Computed values

According to r2SCAN with HSE06 band edges, the point defect F_O in novgorodovaite (Ca2(C2O4)Cl2·2H2O) (Wyckoff position 4h (0, 0.19, 0.5), chemical potentials set by the host's decomposition phases) has a formation energy with Fermi level at valence band top (charge +1) of -0.44 eV and a formation energy with Fermi level at valence band top (charge -1) of 5.83 eV. At the r2SCAN + SOC level, Sc3Hf3FeBi2 (P-62m, no. 189) shows a magnetic anisotropy constant of -0.55 MJ/m³, a magnetic anisotropy energy of -0.70 meV per magnetic atom and a spin magnetisation of 0.18 T. According to HSE06 hybrid DFT, the point defect V_N in Na2Li(NH2)3 (P4_2/m, no. 84) (Wyck. 8k, x/a = 0.2, y/b = 0.72, z/c = 0.34) (remark: further charges may be stable) has a transition level above valence band (+1/0) of 3.96 eV and a transition level below conduction band (+1/0) of 0.03 eV. According to r2SCAN meta-GGA, PbZnBP2O9 (P-1, no. 2) has an electrons per atom (filled shells, Pb 6s) of 1.9, a band centre from the valence band top (filled shells, Pb 6s) of -4.89 eV, an electrons per atom (filled shells, Pb 6p) of 0.8, a band centre from the valence band top (filled shells, Pb 6p) of -3.40 eV, an electrons per atom (filled shells, Zn 3d) of 9.9 and a band centre from the valence band top (filled shells, Zn 3d) of -3.78 eV. According to r2SCAN with HSE06 band edges, the point defect H_i in CuIn2PS2 (I-4m2, no. 119) (optimal growth conditions for forming the defect) has a formation energy with Fermi level in mid gap of 1.23 eV. According to r2SCAN+rVV10 with HSE06 band edges, the point defect Al_Si in SiAs4Se8 (F-43m, no. 216) has a transition level above valence band (0/-1) of 0.01 eV and a transition level below conduction band (0/-1) of 1.02 eV. At the r2SCAN+rVV10 level, a (1 1 0)-oriented Nd3Au3Bi4 surface (I-43d, no. 220) (half a layer of Bi termination above NdAu) shows an outer atoms move out from slab middle (Bi) of 0.07 Å. At the DFT (PBEsol) level, 1T-PdSe2 shows a density of states within about 0.4 eV of the Fermi level of 0.397 states/eV per atom. At the r2SCAN+rVV10 level, Ca2EuI6 (C2/m, no. 12) shows a hole mass (along b) of 8.8 m_e. According to r2SCAN meta-GGA, ZrMnGe (P4/nmm, no. 129) (remark: metallic, and in good metals electrons carry most of the heat) has a bulk over shear modulus of 1.51, a longitudinal sound speed of 5.70 km/s, a transverse sound speed of 3.38 km/s, a mean sound speed of 3.74 km/s, a Debye temperature of 429 K and a minimum lattice thermal conductivity of 1.0 W/(m K). According to r2SCAN meta-GGA, Ti2NbIn2 (C2/m, no. 12) (remark: The state that began with all its spins parallel has lost its moments, and lies 6.4 meV per spin above this order in r2SCAN, which is far less than parallel spins do in the model. So its spins don't follow the model, and none of these values can be relied on) has a mean field temperature of 177 K, a Curie Weiss temperature of -74 K, a magnon bandwidth of 233 meV and a slowest magnon speed of 28 km/s. At the r2SCAN meta-GGA level, YMn6Sn4Ge2 (P6/mmm, no. 191) shows a field gradient Vzz (Ge) of -7.87 ×10²¹ V/m², a field gradient's asymmetry (Ge) of 0.12, a quadrupole coupling size (Ge) of 37.3 MHz and a highest NQR line (Ge) of 6.21 MHz. According to anisotropic Eliashberg theory in r2SCAN, ScZr3N4 (R-3m, no. 166) (spin-orbit: if heavy) has a superconducting temperature by anisotropic Eliashberg theory in r2SCAN, with any correction for spin-orbit coupling of 10.0 K. At the r2SCAN + SOC level, electrons in As2Te2Se (R-3m) (remark: The undoped crystal's own electrons and holes change the coefficient by 10 μV/K or more up to 10¹⁸ per cm³ at 600 K and up to 10¹⁹ at 900 K, and the second set's often at heavier doping and lower temperature too. Those values hang on the gap, and on giving electrons and holes the same relaxation time. r2SCAN usually makes a gap too narrow. HSE06 gives these bands a gap of 0.61 eV) shows a Seebeck coefficient at 900 K (doping 1e+18 per cm³) of -100 μV/K, a Seebeck coefficient at 900 K (doping 1e+19 per cm³) of -276 μV/K, a Seebeck coefficient at 900 K (doping 1e+20 per cm³) of -244 μV/K and a Seebeck coefficient at 900 K (doping 1e+21 per cm³) of -140 μV/K. At the r2SCAN+rVV10 level, C6H4N10S2Zn (C2/c, no. 15) shows a quadrupole coupling size (S) of 33.5 MHz and a highest NQR line (S) of 16.8 MHz. According to r2SCAN+rVV10, AgAuSn2Te4 (P2/m, no. 10) has a mean Bader basin volume (Ag) of 20.2 Å³, a mean Bader basin volume (Au) of 23.4 Å³, a mean Bader basin volume (Sn) of 23.3 Å³ and a mean Bader basin volume (Te) of 31.3 Å³.